Simulation summary

| Compound | Space group | Method | Remark | Result |
|---|---|---|---|---|
| Ca2ZrS4 | Pbam, No. 55 | r2SCAN | - | unit cell volume (14 atoms) 320.2 Å³; volume per atom 22.87 Å³ |
| elemental silver | - | SG4 | - | unit-cell volume 66.66 Å³; number of atoms in the cell 4; volume per atom 16.67 Å³ |
| CsCuMoTe4 | I-4, No. 82 | r²SCAN+rVV10 | - | unit cell volume 471.2 Å³; number of formula units Z 2 |
| Cr8N | Fm-3m, No. 225 | PBEsol | - | volume of the unit cell (36 atoms) 390.0 Å³ |
| Mo8TcS15 | P3m1, No. 156 | r²SCAN+rVV10 | - | cell volume V (24 atoms) 424.1 Å³ |
| Rb2VCl3F | Immm | MACE-MPA-0 (machine-learned potential) | not the ground state | conventional cell volume 372.1 Å³; number of atoms in the cell 14 |
| Zr2TaRu6In3 | Cmmm, No. 65 | r²SCAN+SOC | - | volume of the conventional unit cell (24 atoms) 397.5 Å³ |
| TaV3Pd4 | Amm2 | r2SCAN | - | conventional cell volume 236.2 Å³; number of formula units Z 2 |
| BaGaAu4 | P6/mmm, No. 191 | LDA | - | unit cell volume (6 atoms) 131.7 Å³; volume per atom 21.95 Å³ |
| MgIn3 | Fmmm, No. 69 | LDA | - | conventional cell volume 368.6 Å³; number of formula units Z 4 |
| Cs2SnCl5I | I4mm, No. 107 | AM05 | - | cell volume 637.0 Å³; number of atoms in the cell 18 |
| ScAgS2 | P3m1, No. 156 | r2SCAN | - | unit-cell volume (4 atoms) 83.59 Å³; volume per atom 20.90 Å³ |
| Cd6SeS2Te3 | P31m, No. 157 | PBE | - | volume of the conventional unit cell 382.3 Å³; number of atoms in the cell 12; volume per atom 31.86 Å³ |
| fluorite CdF2 | Fm-3m | PBEsol | - | unit cell volume (12 atoms) 156.1 Å³ |
| La2Th4Pb2C | I4/mmm, No. 139 | r²SCAN+rVV10 | - | unit cell volume 513.2 Å³; number of formula units Z 2 |
| MgPd5Cd2 | I4/mmm, No. 139 | r2SCAN | - | unit cell volume 257.1 Å³; number of atoms in the cell 16 |
| NaRa4 | I4/m, No. 87 | r2SCAN | - | unit-cell volume (10 atoms) 683.5 Å³; volume per atom 68.35 Å³ |
| Sc2WCo5B2 | P4/mbm, No. 127 | r2SCAN | - | unit cell volume (20 atoms) 230.4 Å³ |
| RuCu2Al6 | I4/mmm, No. 139 | MACE-MPA-0 (machine-learned potential) | - | volume of the conventional unit cell 297.2 Å³; number of formula units Z 2; volume per atom 16.51 Å³ |
| LiCaAs | Pnma | r2SCAN | - | unit-cell volume 245.4 Å³; number of atoms in the cell 12; volume per atom 20.45 Å³ |
| YAlN2 | P3m1 | LDA | - | cell volume (Z = 1) 55.16 Å³ |
| NiTe | R3m | MACE-MPA-0 (machine-learned potential) | - | cell volume (hexagonal axes, 18 atoms) 348.3 Å³; volume per atom 19.35 Å³ |
| Hf2In | I4/mcm | r²SCAN+rVV10 | - | unit cell volume (12 atoms) 264.2 Å³ |
| Cd2SeTe | P-4m2, No. 115 | PBE | - | cell volume V 130.7 Å³; number of formula units Z 1; volume per atom 32.67 Å³ |